DFT results

Within r2SCAN, Al3Zn3Nb2 [Pmmm] is found to have an elastic constant C11 of 251 GPa, an elastic constant C12 of 86.0 GPa, an elastic constant C13 of 74.3 GPa, an elastic constant C22 of 244 GPa, an elastic constant C23 of 77.3 GPa and an elastic constant C33 of 255 GPa.

Within r2SCAN, AlH2P3O10 [P2_1/c] is found to have an elastic constant C11 of 107 GPa, an elastic constant C12 of 29.4 GPa, an elastic constant C13 of 8.8 GPa, an elastic constant C22 of 116 GPa, an elastic constant C23 of 16.6 GPa and an elastic constant C33 of 84.1 GPa.

Zn2LaCa2Si2 [R-3m] was studied in r²SCAN+rVV10, where its elastic constant C11 equals 137 GPa, its elastic constant C12 equals 24.0 GPa, its elastic constant C13 equals 16.8 GPa, its elastic constant C33 equals 65.4 GPa, its elastic constant C44 equals 14.7 GPa and its elastic constant C14 equals 4.6 GPa.

Within r²SCAN+rVV10, N2H6B2F8 [P-1] is found to have an elastic constant C24 of -1.6 GPa, an elastic constant C25 of -1.3 GPa, an elastic constant C26 of 1.0 GPa, an elastic constant C34 of 2.5 GPa, an elastic constant C35 of 8.5 GPa and an elastic constant C36 of -2.2 GPa.

Within r2SCAN, Al2InSc2 [Cmmm] is found to have an elastic constant C11 of 155 GPa, an elastic constant C12 of 54.0 GPa, an elastic constant C13 of 53.0 GPa, an elastic constant C22 of 144 GPa, an elastic constant C23 of 50.6 GPa and an elastic constant C33 of 126 GPa.

Ti2MnO5 [Cmcm] was studied in r²SCAN+U, where its elastic constant C44 equals 72.4 GPa, its elastic constant C55 equals 66.2 GPa and its elastic constant C66 equals 47.7 GPa.

Within r2SCAN, ScMgPt [Cmcm] is found to have an elastic constant C11 of 178 GPa, an elastic constant C12 of 97.3 GPa, an elastic constant C13 of 75.7 GPa, an elastic constant C22 of 131 GPa, an elastic constant C23 of 75.5 GPa and an elastic constant C33 of 154 GPa.

AlZr4N2 [Cmcm] was studied in r2SCAN, where its elastic constant C11 equals 274 GPa, its elastic constant C12 equals 118 GPa, its elastic constant C13 equals 107 GPa, its elastic constant C22 equals 267 GPa, its elastic constant C23 equals 121 GPa and its elastic constant C33 equals 281 GPa.

Within r2SCAN, BaSi2P2 [P4_2mc] is found to have an elastic constant C11 of 128 GPa, an elastic constant C12 of 20.8 GPa, an elastic constant C13 of 36.6 GPa, an elastic constant C33 of 116 GPa, an elastic constant C44 of 42.8 GPa and an elastic constant C66 of 30.9 GPa.

Within r2SCAN, α-B [R-3m] is found to have an elastic constant C11 of 464 GPa, an elastic constant C12 of 111 GPa, an elastic constant C13 of 40.3 GPa, an elastic constant C33 of 630 GPa, an elastic constant C44 of 222 GPa and an elastic constant C14 of 27.6 GPa.

koechlinite (MoBi2O6) was studied in r2SCAN, where its elastic constant C11 equals 114 GPa, its elastic constant C12 equals 40.1 GPa, its elastic constant C13 equals -5.7 GPa, its elastic constant C22 equals 96.5 GPa, its elastic constant C23 equals 17.8 GPa and its elastic constant C33 equals 101 GPa.

AuCoS2 [R-3m] was studied in r2SCAN, where its elastic constant C11 equals 173 GPa, its elastic constant C12 equals 56.2 GPa, its elastic constant C13 equals 72.2 GPa, its elastic constant C33 equals 366 GPa, its elastic constant C44 equals 26.2 GPa and its elastic constant C14 equals -1.1 GPa.

Within r2SCAN, SnRu2NiSc4 [R-3m] is found to have an elastic constant C11 of 190 GPa, an elastic constant C12 of 99.0 GPa, an elastic constant C13 of 82.2 GPa, an elastic constant C33 of 193 GPa, an elastic constant C44 of 43.2 GPa and an elastic constant C14 of -15.2 GPa.

Heusler alloy TiRu2Ge was studied in r2SCAN, where its elastic constant C11 equals 443 GPa, its elastic constant C12 equals 153 GPa and its elastic constant C44 equals 126 GPa.

Within r²SCAN+U, V2Tm2O7 [Fd-3m] is found to have an elastic constant C11 of 391 GPa, an elastic constant C12 of 135 GPa and an elastic constant C44 of 91.7 GPa.

Mg2YGeN [P4/mmm] was studied in r2SCAN, where its elastic constant C11 equals 180 GPa, its elastic constant C12 equals 64.3 GPa, its elastic constant C13 equals 39.0 GPa, its elastic constant C33 equals 218 GPa, its elastic constant C44 equals 79.0 GPa and its elastic constant C66 equals 99.7 GPa.

In2ScLa2 [C2/m] was studied in r2SCAN, where its elastic constant C46 equals -2.6 GPa.

FeSc3Ge3 [C2/m] was studied in r2SCAN, where its elastic constant C44 equals 71.5 GPa, its elastic constant C55 equals 52.7 GPa, its elastic constant C66 equals 70.6 GPa, its elastic constant C15 equals -3.5 GPa, its elastic constant C25 equals 2.4 GPa and its elastic constant C35 equals 5.5 GPa.

Within r2SCAN, TaLaSr2O6 [P2_1/c] is found to have an elastic constant C11 of 203 GPa, an elastic constant C12 of 115 GPa, an elastic constant C13 of 85.5 GPa, an elastic constant C22 of 221 GPa, an elastic constant C23 of 80.6 GPa and an elastic constant C33 of 224 GPa.

Within r²SCAN+rVV10, Ag2In2SeS3 [C2] is found to have an elastic constant C46 of -2.6 GPa.

TaCu2RbSe4 [Ama2] was studied in r²SCAN+rVV10 and r²SCAN, where its elastic constant C11 equals 47.3 GPa, its elastic constant C12 equals 12.1 GPa, its elastic constant C13 equals 13.1 GPa, its elastic constant C22 equals 37.5 GPa, its elastic constant C23 equals 17.0 GPa and its elastic constant C33 equals 77.9 GPa.

Within r2SCAN, Sr2Au2Al3 [C2/m] is found to have an elastic constant C11 of 93.6 GPa, an elastic constant C12 of 41.0 GPa, an elastic constant C13 of 31.2 GPa, an elastic constant C22 of 130 GPa, an elastic constant C23 of 52.1 GPa and an elastic constant C33 of 106 GPa.

Within r²SCAN+rVV10, Sn2CuAgTe4 [Fmm2] is found to have an elastic constant C11 of 51.1 GPa, an elastic constant C12 of 27.6 GPa, an elastic constant C13 of 20.1 GPa, an elastic constant C22 of 99.7 GPa, an elastic constant C23 of 40.8 GPa and an elastic constant C33 of 24.1 GPa.

NaCu2O2 [Pnma] was studied in r2SCAN, where its elastic constant C44 equals 23.5 GPa, its elastic constant C55 equals 23.3 GPa and its elastic constant C66 equals 53.1 GPa.

AlCr3 [Pm-3n] was studied in r2SCAN, where its elastic constant C11 equals 180 GPa, its elastic constant C12 equals 42.8 GPa and its elastic constant C44 equals 70.9 GPa.

Within r2SCAN, Ga2AuIr2MnTi2 [Pmm2] is found to have an elastic constant C11 of 234 GPa, an elastic constant C12 of 143 GPa, an elastic constant C13 of 165 GPa, an elastic constant C22 of 230 GPa, an elastic constant C23 of 94.0 GPa and an elastic constant C33 of 196 GPa.

CoSbSe [Pmn2_1] was studied in r2SCAN, where its elastic constant C44 equals 99.7 GPa, its elastic constant C55 equals 61.4 GPa and its elastic constant C66 equals 86.1 GPa.

Sr4O4Se3 [Pm] was studied in r2SCAN, where its elastic constant C44 equals 29.6 GPa, its elastic constant C55 equals 20.3 GPa, its elastic constant C66 equals 15.9 GPa, its elastic constant C15 equals -2.2 GPa, its elastic constant C25 equals 1.3 GPa and its elastic constant C35 equals -4.6 GPa.

Within r2SCAN, Cr4Al11 [P-1] is found to have an elastic constant C45 of 5.2 GPa, an elastic constant C46 of -2.1 GPa and an elastic constant C56 of 4.1 GPa.

Ca2CrO7P [Cm] was studied in r²SCAN+U and HSE06, where its elastic constant C46 equals 21.3 GPa.

Within r2SCAN, FeGe2 (iron digermanide) [Fm-3m] is found to have an elastic constant C11 of 103 GPa, an elastic constant C12 of 71.9 GPa and an elastic constant C44 of 37.0 GPa.

ZnAg3Ca2 [Cm] was studied in r2SCAN, where its elastic constant C44 equals 21.1 GPa, its elastic constant C55 equals 21.0 GPa, its elastic constant C66 equals 21.0 GPa, its elastic constant C15 equals 3.8 GPa, its elastic constant C25 equals 11.3 GPa and its elastic constant C35 equals 1.6 GPa.